Compound, Space group, Theory, Unit cell volume (12 atoms) [Å³], Volume per atom [Å³]
ZrMoSi, I4/mmm, r2SCAN, 205.9, 17.16